Computed values

orthorhombic Sn6Ag6La (Immm)
functional: r2SCAN meta-GGA
main component Vzz of the EFG tensor at La: 2.06 ×10²¹ V/m²
asymmetry parameter η of the La EFG tensor: 0.60
La quadrupolar coupling constant CQ (absolute value): 10.2 MHz
max. NQR freq. (La): 2.11 MHz

TiMnSi (P-62m)
functional: r2SCAN meta-GGA
main component Vzz of the EFG tensor at Ti: -0.83 ×10²¹ V/m²
asymmetry parameter η of the Ti EFG tensor: 0.33
Ti quadrupolar coupling constant CQ (absolute value): 4.98 MHz
max. NQR freq. (Ti): 1.05 MHz
main component Vzz of the EFG tensor at Mn: 1.80 ×10²¹ V/m²
asymmetry parameter η of the Mn EFG tensor: 0.25

orthorhombic Al5Mn6Cr (Cmmm)
functional: r2SCAN meta-GGA
main component Vzz of the EFG tensor at Cr: -2.43 ×10²¹ V/m²
asymmetry parameter η of the Cr EFG tensor: 0.29
Cr quadrupolar coupling constant CQ (absolute value): 8.83 MHz
max. NQR freq. (Cr): 4.48 MHz

orthorhombic IrCoMg4La2 (Amm2)
functional: r2SCAN meta-GGA
main component Vzz of the EFG tensor at Co: -4.38 ×10²¹ V/m²
Co quadrupolar coupling constant CQ (absolute value): 44.5 MHz
max. NQR freq. (Co): 9.28 MHz

tetragonal ZnNiCaGe2 (I-4m2)
functional: r2SCAN meta-GGA
main component Vzz of the EFG tensor at Ge: 5.39 ×10²¹ V/m²
asymmetry parameter η of the Ge EFG tensor: 0.40
Ge quadrupolar coupling constant CQ (absolute value): 25.5 MHz
max. NQR freq. (Ge): 4.20 MHz

tetragonal AlCrY2C (P4/mmm)
functional: r2SCAN meta-GGA
main component Vzz of the EFG tensor at Al: -0.69 ×10²¹ V/m²
asymmetry parameter η of the Al EFG tensor: 0.00
Al quadrupolar coupling constant CQ (absolute value): 2.45 MHz
max. NQR freq. (Al): 0.734 MHz
main component Vzz of the EFG tensor at C: -2.77 ×10²¹ V/m²
asymmetry parameter η of the C EFG tensor: 0.00

CaAg4Al4 (I4/m)
functional: r2SCAN meta-GGA
main component Vzz of the EFG tensor at Ca: 2.57 ×10²¹ V/m²
asymmetry parameter η of the Ca EFG tensor: 0.00
Ca quadrupolar coupling constant CQ (absolute value): 2.54 MHz
max. NQR freq. (Ca): 0.543 MHz
main component Vzz of the EFG tensor at Ag: 12.3 ×10²¹ V/m²
asymmetry parameter η of the Ag EFG tensor: 0.23

monoclinic PaK5S5 (C2/m)
functional: r2SCAN+rVV10
main component Vzz of the EFG tensor at Pa: 38.9 ×10²¹ V/m²
asymmetry parameter η of the Pa EFG tensor: 0.17

hexagonal SnNi2Sr (P63/mmc)
functional: r2SCAN meta-GGA
main component Vzz of the EFG tensor at Sr: -8.30 ×10²¹ V/m²
asymmetry parameter η of the Sr EFG tensor: 0.00
Sr quadrupolar coupling constant CQ (absolute value): 61.2 MHz
max. NQR freq. (Sr): 10.2 MHz
main component Vzz of the EFG tensor at Ni: 3.18 ×10²¹ V/m²
asymmetry parameter η of the Ni EFG tensor: 0.00

monoclinic HgMgSe2 (Cm)
functional: r2SCAN+rVV10
main component Vzz of the EFG tensor at Mg: 0.53 ×10²¹ V/m²
asymmetry parameter η of the Mg EFG tensor: 0.61
Mg quadrupolar coupling constant CQ (absolute value): 2.57 MHz
max. NQR freq. (Mg): 0.727 MHz

monoclinic Ga3AsS3 (Cm)
functional: r2SCAN meta-GGA
main component Vzz of the EFG tensor at As: -5.25 ×10²¹ V/m²
asymmetry parameter η of the As EFG tensor: 0.77
As quadrupolar coupling constant CQ (absolute value): 39.5 MHz
max. NQR freq. (As): 21.6 MHz

CaGdNi2Al4 (Amm2)
functional: r2SCAN meta-GGA
main component Vzz of the EFG tensor at Ca: -2.83 ×10²¹ V/m²
asymmetry parameter η of the Ca EFG tensor: 0.66
Ca quadrupolar coupling constant CQ (absolute value): 2.79 MHz
max. NQR freq. (Ca): 0.570 MHz
main component Vzz of the EFG tensor at Gd: 15.8 ×10²¹ V/m²
asymmetry parameter η of the Gd EFG tensor: 0.93

rhombohedral RuMg3O6 (R-3)
functional: r2SCAN meta-GGA
main component Vzz of the EFG tensor at Mg: -1.41 ×10²¹ V/m²
asymmetry parameter η of the Mg EFG tensor: 0.82
Mg quadrupolar coupling constant CQ (absolute value): 6.78 MHz
max. NQR freq. (Mg): 1.85 MHz

Hf3Zr3CuSb2 (P-62m)
functional: r2SCAN meta-GGA
main component Vzz of the EFG tensor at Hf: 7.39 ×10²¹ V/m²
asymmetry parameter η of the Hf EFG tensor: 0.33
Hf quadrupolar coupling constant CQ (absolute value): 602 MHz
max. NQR freq. (Hf): 128 MHz
main component Vzz of the EFG tensor at Zr: -6.10 ×10²¹ V/m²
asymmetry parameter η of the Zr EFG tensor: 0.83

trigonal ZnCu4Pd7 (P-3m1)
functional: r2SCAN meta-GGA
main component Vzz of the EFG tensor at Zn: -1.47 ×10²¹ V/m²
asymmetry parameter η of the Zn EFG tensor: 0.00
Zn quadrupolar coupling constant CQ (absolute value): 4.34 MHz
max. NQR freq. (Zn): 1.30 MHz

orthorhombic Al2La3Si2 (Immm)
functional: r2SCAN meta-GGA
main component Vzz of the EFG tensor at Al: 0.61 ×10²¹ V/m²
asymmetry parameter η of the Al EFG tensor: 0.53
Al quadrupolar coupling constant CQ (absolute value): 2.16 MHz
max. NQR freq. (Al): 0.618 MHz
main component Vzz of the EFG tensor at Si: -0.99 ×10²¹ V/m²
asymmetry parameter η of the Si EFG tensor: 0.23

monoclinic Bi2SnLa6Te3 (C2/m)
functional: r2SCAN+rVV10
main component Vzz of the EFG tensor at Sn: 1.56 ×10²¹ V/m²
asymmetry parameter η of the Sn EFG tensor: 0.46
main component Vzz of the EFG tensor at Bi: 4.31 ×10²¹ V/m²
asymmetry parameter η of the Bi EFG tensor: 0.27
Bi quadrupolar coupling constant CQ (absolute value): 44.0 MHz
max. NQR freq. (Bi): 7.29 MHz

AuGeTe (P21/c)
functional: r2SCAN+rVV10
main component Vzz of the EFG tensor at Ge: -13.1 ×10²¹ V/m²
asymmetry parameter η of the Ge EFG tensor: 0.35
Ge quadrupolar coupling constant CQ (absolute value): 62.2 MHz
max. NQR freq. (Ge): 10.3 MHz
main component Vzz of the EFG tensor at Te: -3.65 ×10²¹ V/m²
asymmetry parameter η of the Te EFG tensor: 0.85

monoclinic GaCuBaF6 (C2)
functional: r2SCAN meta-GGA
main component Vzz of the EFG tensor at Ba: -4.10 ×10²¹ V/m²
asymmetry parameter η of the Ba EFG tensor: 0.26
Ba quadrupolar coupling constant CQ (absolute value): 23.4 MHz
max. NQR freq. (Ba): 11.8 MHz
main component Vzz of the EFG tensor at Cu: -5.01 ×10²¹ V/m²
asymmetry parameter η of the Cu EFG tensor: 0.40

trigonal Nb6LuCsCl18 (P-31c)
functional: r2SCAN meta-GGA
main component Vzz of the EFG tensor at Cs: 3.43 ×10²¹ V/m²
asymmetry parameter η of the Cs EFG tensor: 0.00
Cs quadrupolar coupling constant CQ (absolute value): 0.284 MHz
max. NQR freq. (Cs): 0.061 MHz
main component Vzz of the EFG tensor at Lu: -2.15 ×10²¹ V/m²
asymmetry parameter η of the Lu EFG tensor: 0.00

hexagonal PdPrP (P63/mmc)
functional: r2SCAN meta-GGA
main component Vzz of the EFG tensor at P: -2.97 ×10²¹ V/m²
asymmetry parameter η of the P EFG tensor: 0.00

tetragonal Rh5Co (P4/mmm)
functional: r2SCAN meta-GGA
main component Vzz of the EFG tensor at Co: 2.72 ×10²¹ V/m²
asymmetry parameter η of the Co EFG tensor: 0.00
Co quadrupolar coupling constant CQ (absolute value): 27.6 MHz
max. NQR freq. (Co): 5.92 MHz

rhombohedral RhPtTe6 (R-3)
functional: r2SCAN+rVV10
main component Vzz of the EFG tensor at Rh: -2.56 ×10²¹ V/m²
asymmetry parameter η of the Rh EFG tensor: 0.00
main component Vzz of the EFG tensor at Te: -19.6 ×10²¹ V/m²
asymmetry parameter η of the Te EFG tensor: 0.37

cubic CoTlF3 (Pm-3m)
functional: r2SCAN+U
main component Vzz of the EFG tensor at Tl: 0.112 ×10²¹ V/m²
asymmetry parameter η of the Tl EFG tensor: 0.00
main component Vzz of the EFG tensor at Co: 9.09 ×10²¹ V/m²
asymmetry parameter η of the Co EFG tensor: 0.00
Co quadrupolar coupling constant CQ (absolute value): 92.3 MHz
max. NQR freq. (Co): 19.8 MHz